Simulation summary

[PBEsol] Ta4WC5 in C2/m: unit cell volume = 216.3 Å³, number of formula units Z = 2